DFT results

When Ag₂Zn₆Ga₃ (P-1) is calculated with r2SCAN meta-GGA, the ρ is 7.80 g/cc.